Calculated properties

| Formula | Space group | Functional | Result |
|---|---|---|---|
| Ga₃IrCa₂ | R3̄m, no. 166 | r2SCAN | energy above hull 99 meV/atom; cohesive energy 3.89 eV/atom; states at Fermi level 0.39 per eV per atom; unenhanced Sommerfeld coefficient 5.58 mJ/(mol K²); density 7.11 g/cm³; formation energy with spin-orbit coupling -0.583 eV/atom |
| Pd₃Ir | Pm3̄m, no. 221 | PBEsol+DMFT | electronic heat capacity coefficient γ 11.764 mJ/(mol K²) |
| Zr₂Na₅F₁₃ | C2/m, no. 12 | r2SCAN, harmonic, at constant volume | harmonic heat capacity at 298 K by r2SCAN 430 J/(mol K) |
| Ni₃Pt₄Pd | I4/mmm, no. 139 | PBEsol+DMFT | electronic heat capacity coefficient γ 50.400 mJ/(mol K²) |
| Ba₂AlTaO₆ (barium aluminum tantalate) | P4/mmm, no. 123 | PBEsol | lowest optical phonon at the zone centre (negative if imaginary) 106.0 cm⁻¹; mean linear thermal expansion coefficient at 300 K 8.821 10⁻⁶/K; mean Grüneisen parameter at 300 K 1.721; heat capacity at constant pressure at 300 K 203.8 J/(mol K); entropy at 298.15 K 215.6 J/(mol K) |
| Zn₁₆AuHf₂ | R3m, no. 160 | r2SCAN | energy above hull 16 meV/atom; cohesive energy 2.25 eV/atom; states at Fermi level 0.21 per eV per atom; unenhanced Sommerfeld coefficient 9.1 mJ/(mol K²); density 9.49 g/cm³; formation energy with spin-orbit coupling -0.157 eV/atom |
| VW | Pm-3m | PBEsol+DMFT | electronic heat capacity coefficient γ 4.652 mJ/(mol K²) |
| SmIr2Si2 | I4/mmm | r2SCAN | specific heat at 300 K 0.193 J/(g K); electrons part of heat capacity 1.0 J/(mol K) |